Compound, Symmetry, Theory, Difference between the lowest direct and fundamental band gaps (E_dir − Eg) in DD-r2SCANH [eV]
SiO2, I-42d, DD-r2SCANH, 0.00